Calculated properties

1L-PtSe₂/Sb(0001) interface; r²SCAN+rVV10; unrelaxed work of separation 0.282 J/m²; spacing 3.228 Å; work function of the contact 4.151 eV; change of vacuum level on adding the sheet 0.385 eV
1L-PtSe₂/Cu(111) interface; r²SCAN+rVV10; unrelaxed work of separation 1.21 J/m²; spacing 2.31 Å; work function of the contact 5.07 eV; change of vacuum level on adding the sheet -0.211 eV
1L-GaS/ZrC(100) interface; r²SCAN+rVV10; unrelaxed work of separation 0.396 J/m²; spacing 3.18 Å; work function of the contact 4.05 eV; change of vacuum level on adding the sheet -0.0605 eV
1L-SnO/Ru(0001) interface; r²SCAN+rVV10; unrelaxed work of separation 1.989 J/m²; spacing 2.414 Å; work function of the contact 5.166 eV; change of vacuum level on adding the sheet -1.226 eV
monolayer HfS2 on Au(100); r²SCAN+rVV10; unrelaxed work of separation 0.631 J/m²; spacing 2.632 Å; work function of the contact 5.170 eV; change of vacuum level on adding the sheet -0.037 eV
1L-MoTe₂/Ir(111) interface; r²SCAN+rVV10; unrelaxed work of separation 1.45 J/m²; spacing 2.51 Å; work function of the contact 5.63 eV; change of vacuum level on adding the sheet -1.24 eV
1L-SnS/ZrSiTe interface; r²SCAN+rVV10; unrelaxed work of separation 0.327 J/m²; spacing 3.341 Å; work function of the contact 4.884 eV; change of vacuum level on adding the sheet -0.098 eV